MgFeB4 (space group Cmmm)
functional: r²SCAN
maximum spin moment within an atomic sphere: 1.05 Bohr magnetons

Zr2FeSi (space group Amm2)
functional: r²SCAN
maximum spin moment within an atomic sphere: 2.19 Bohr magnetons

Li3Fe2O6 (space group C2/m)
functional: r²SCAN+U
maximum spin moment within an atomic sphere: 3.06 Bohr magnetons

monoclinic BaRuCl6 (space group C2/c, monoclinic)
functional: r²SCAN+rVV10
maximum spin moment within an atomic sphere: 1.29 Bohr magnetons
energy of the most stable non-altermagnetic spin configuration with respect to the most stable altermagnetic one: -8.6 meV per magnetic atom